Simulation summary

C$_{4}$H$_{8}$N$_{2}$O$_{2}$ (Pbca, orthorhombic) by r²SCAN+rVV10 -> energy above hull 139 meV/atom, cohesive energy 4.46 eV/atom, density 1.48 g/cm³
RbPdF$_{3}$ (Pm$\bar{3}$m, cubic) by DFT (r2SCAN) -> energy above hull 0.0 meV/atom, cohesive energy 3.64 eV/atom, density 5.20 g/cm³ [experimental value: density = 5.16 g/cm³ (cubic perovskite, single crystal, pycnometry)]
CsBaPuO$_{4}$ (I4mm, tetragonal) by r²SCAN+U -> energy above hull 19 meV/atom, density 7.03 g/cm³
K$_{3}$IrO$_{3}$ (P6$_{3}$/mmc, hexagonal) by DFT (r2SCAN) -> energy above hull 101 meV/atom, cohesive energy 3.84 eV/atom, density 3.95 g/cm³, formation energy with spin-orbit coupling -1.247 eV/atom
YZnInTe$_{3}$ (Cmcm, orthorhombic) by r²SCAN+rVV10 -> energy above hull 37 meV/atom, cohesive energy 3.61 eV/atom, density 5.85 g/cm³, formation energy with spin-orbit coupling -0.907 eV/atom
Cs2CdVBr6 (Fm-3m) by r²SCAN+U+rVV10 -> energy above hull 46 meV/atom, density 4.77 g/cm³
CsRbSiO$_{2}$S (C2/m, monoclinic) by r²SCAN+rVV10 -> energy above hull 72 meV/atom, cohesive energy 4.67 eV/atom, density 3.55 g/cm³
Rb4SrNp3O12 (Im-3m) by r²SCAN+U -> energy above hull 0.0 meV/atom, density 6.69 g/cm³